Computed values

At the DFT-PBEsol level, monoclinic Sr5CaO6 (strontium calcium oxide) (C2/m) shows a unit cell volume (24 atoms) of 392.8 Å³.
According to r²SCAN+rVV10, monoclinic TaO2 (tantalum oxide) (P2_1/c) has a unit-cell volume of 139.0 Å³ and a number of atoms in the cell of 12.
According to DFT-r2SCAN, tetragonal intermetallic NiCd4 (I4/mmm) has a unit cell volume (Z = 2) of 219.4 Å³ and a volume per atom of 21.94 Å³.
At the DFT-r2SCAN level, monoclinic LiBa2Fe2N3 (lithium barium iron nitride) (C2/c) shows a volume of the conventional unit cell of 548.8 Å³ and a number of atoms in the cell of 32.
According to DFT-PBE, orthorhombic BaSnS3 (barium tin sulfide) (Pnma) has a cell volume of 505.2 Å³ and a number of formula units Z of 4.
According to DFT-r2SCAN, Sc3MnC3 (Cmcm) has a unit cell volume of 365.5 Å³, a number of atoms in the cell of 28 and a volume per atom of 13.05 Å³.
According to DFT-HSE06, monoclinic NaLiCoSnO4 (P2/m) has a unit-cell volume of 86.83 Å³, a number of formula units Z of 1 and a volume per atom of 10.85 Å³.
At the DFT-r2SCAN level, K2CrCl2Br2 (I4/mmm) shows a cell volume of 400.2 Å³, a number of formula units Z of 2 and a volume per atom of 28.59 Å³.
According to DFT (LDA), YSeF (P-6m2) has a volume of the unit cell (Z = 1) of 51.60 Å³.
At the rigid-ion Morse (force field) level, cubic Sr3MgO4 (strontium magnesium oxide) (Pm-3m) shows a unit cell volume (Z = 1) of 125.1 Å³ and a volume per atom of 15.63 Å³.
At the DFT (LDA) level, In2GeSnO7 (Cm) shows a volume of the unit cell of 294.5 Å³, a number of formula units Z of 2 and a volume per atom of 13.39 Å³.
At the PET-OMat-S (machine-learned potential) level, cubic intermetallic ZrNiCuAl (F-43m) shows a cell volume V of 234.5 Å³ and a number of formula units Z of 4.
According to DFT-r2SCAN, monoclinic CdHgZn2Se4 (cadmium mercury zinc selenide) (Cm) has a conventional cell volume of 413.0 Å³, a number of atoms in the cell of 16 and a volume per atom of 25.81 Å³.
At the r²SCAN+rVV10 level, Ba2Ag3ZnSb4 (P-4m2) shows a conventional cell volume (Z = 1) of 266.7 Å³.
At the rigid-ion Morse (force field) level, orthorhombic GeSi2O6 (C222) shows a unit-cell volume (18 atoms) of 268.0 Å³.
According to r²SCAN+rVV10, CaHg2Cl4 (P21/c) has a volume of the conventional unit cell (14 atoms) of 396.9 Å³ and a volume per atom of 28.35 Å³.
According to MACE-MPA-0 (machine-learned potential), BaNbSb2O8 (P-3m1) has a cell volume of 220.6 Å³ and a number of formula units Z of 1.
At the DFT-r2SCAN level, Ta5C3 (R-3m) shows a unit cell volume (hexagonal axes) of 314.9 Å³, a number of atoms in the cell of 24 and a volume per atom of 13.12 Å³.
At the r²SCAN+rVV10 level, orthorhombic GeF2 (P2_12_12_1) shows a conventional cell volume of 183.0 Å³, a number of atoms in the cell of 12 and a volume per atom of 15.25 Å³.
At the DFT-PBEsol level, hexagonal CdSnS2 (cadmium tin sulfide) (P6_3mc) shows a conventional cell volume of 203.4 Å³, a number of atoms in the cell of 8 and a volume per atom of 25.42 Å³.
At the DFT-HSE06 level, trigonal GeOF2 (P3_121) shows a cell volume V of 195.2 Å³ and a number of atoms in the cell of 12.
According to MACE-MPA-0 (machine-learned potential), cubic MoN (molybdenum nitride) (Pm-3m) has a unit cell volume (6 atoms) of 71.88 Å³.
According to PET-OMat-S (machine-learned potential), orthorhombic AgAlSe2 (silver aluminum selenide) (Amm2) has a unit cell volume (Z = 8) of 828.8 Å³ and a volume per atom of 25.90 Å³.
At the DFT-r2SCAN level, orthorhombic intermetallic La3RuPt2In3 (Pnma) shows a unit cell volume (Z = 4) of 848.2 Å³.
At the DFT-PBEsol level, rhombohedral ZnCdGe2O6 (R3) shows a cell volume (hexagonal axes, 30 atoms) of 301.9 Å³ and a volume per atom of 10.06 Å³.
According to r²SCAN0, spinel CdAl2O4 (Fd-3m) has a unit-cell volume (Z = 8) of 576.2 Å³ and a volume per atom of 10.29 Å³.
At the DFT-HSE06 level, GaAs3O6 (P31c) shows a conventional cell volume (Z = 2) of 413.8 Å³.
At the MS1 level, tetragonal intermetallic Mo4Al (I4/m) shows a volume of the conventional unit cell of 153.9 Å³ and a number of atoms in the cell of 10.
According to DFT-PBEsol, rhombohedral TlIBr6 (R-3m) has a cell volume (hexagonal axes, 24 atoms) of 896.1 Å³.
According to DFT-r2SCAN, monoclinic LiAgF4 (lithium silver fluoride) (P2_1/c) has a unit cell volume of 309.7 Å³ and a number of formula units Z of 4.
According to PET-MAD-S 1.6 (machine-learned potential), monoclinic Ti4Ru6Bi2SbAs (Cm) has a unit-cell volume (28 atoms) of 473.8 Å³ and a volume per atom of 16.92 Å³.
At the optPBE-vdW level, orthorhombic Ag2InF5 (silver indium fluoride) (Immm) shows a unit cell volume of 252.1 Å³ and a number of formula units Z of 2.